DFT results

r2SCAN+rVV10 predicts that I-42m Cu2HgSiTe4(001) on P4/nmm Bi2OS2(001) has a work of separation (WoS) of 0.45 J/m^2 and a d$_{min}$ (film–substrate) of 2.29 Å.

r2SCAN+rVV10 predicts that a film of Sb$_2$S$_3$(100) on Ca$_3$SiO(100) has a work of separation (WoS) of 1.25 J/m^2 and a d$_{min}$ (film–substrate) of 2.48 Å.

r2SCAN+rVV10 gives a film of Sc$_2$O$_2$S(0001) on hexagonal MoTe$_2$(0001) a work of separation (WoS) of 0.46 J/m^2, a d$_{min}$ (film–substrate) of 3.38 Å and an interface dipole barrier of 0.31 eV.

r2SCAN+rVV10 predicts that a film of Pt(100) on CuBS$_2$(110) (remark: this method failed a lab check: work of separation) has a work of separation (WoS) of 2.07 J/m^2.

r2SCAN+rVV10 gives R-3m GeSb2Te4(0001) on I-42m Zr3GeO8(001) a work of separation (WoS) of 0.342 J/m^2, a d$_{min}$ (film–substrate) of 3.25 Å and an interface dipole barrier of -0.200 eV.

r2SCAN+rVV10 gives P63/mmc Ti3Al(0001) on Pm-3m ScRh3(111) a work of separation (WoS) of 5.27 J/m^2, a d$_{min}$ (film–substrate) of 2.49 Å and a contact potential difference Φ(film) − Φ(substrate) of 0.13 eV.

r2SCAN+rVV10 predicts that R-3m RbLuS2(10-14) on Pm-3m BaSnO3(110) has a work of separation (WoS) of 0.855 J/m^2, a d$_{min}$ (film–substrate) of 2.16 Å and an interface dipole barrier of -0.105 eV.

r2SCAN+rVV10 gives a film of CaMg$_2$Bi$_2$(0001) on InP(110) a work of separation (WoS) of 0.855 J/m^2, a d$_{min}$ (film–substrate) of 2.49 Å and an interface dipole barrier of -0.974 eV.